1. Ag1 Cs1 S3 U1 [Cmcm]: PBEsol cell volume V 631.0 Å³, number of atoms in the cell 24, volume per atom 26.29 Å³